With PBEsol, we obtain for BiSbO<sub>3</sub> (#4) a mean Bi–neighbor distance (5 nearest neighbors) of 2.347 Å and a mean Sb–neighbor distance (5 nearest neighbors) of 2.251 Å.